Simulation summary

compound & symmetry & method & remark & result \\
\hline
VMnB$_3$ & Cmcm, #63 & DFT-r2SCAN & - & net moment m per formula unit 0.00 μB \\
beta-MgMoO$_4$ & C2/m, #12 & DFT-r2SCAN & - & magnetic moment per formula unit 0.00 μB \\
Hf$_2$VSe$_4$Te$_2$ & P3m1, #156 & DFT-HSE06 & another spin order may be lower & magnetic moment per formula unit 1.30 μB \\
AlSiNSeF$_2$ & Pm, #6 & r²SCAN+rVV10 & - & total magnetic moment 0.00 μB/formula unit \\
Ba$_8$Ta$_{16}$PoO$_{24}$(PO$_3$)(PO$_4$)$_{15}$ & R3, #146 & DFT-r2SCAN & - & net moment m per formula unit 0.00 μB \\
Ca$_2$CoO$_3$ & P-3m1, #164 & optB88-vdW & another spin order may be lower & net moment m per formula unit 3.0 μB \\
WCo2Ni & I-4m2 & vdW-DF-cx & another spin order may be lower & net magnetisation 0.96 μB per formula unit \\
CoPdNi$_5$ & Imm2, #44 & DFT-r2SCAN & another spin order may be lower & total spin moment per formula unit 5.86 μB \\
Li9Nb14S28 & P-1 & DFT-r2SCAN & - & total magnetic moment per formula unit 0.00 μB \\
LaSn$_3$Si$_3$ & R-3, #148 & DFT-r2SCAN & - & magnetic moment 0.00 μB per formula unit \\
NH$_4$InSeS & I2$_1$2$_1$2$_1$, #24 & r²SCAN+rVV10 & - & net magnetic moment 0.00 μB/formula unit \\
rhombohedral Pb$_2$ScTaO$_6$ & - & DFT-r2SCAN & - & net moment 0.00 μB/formula unit \\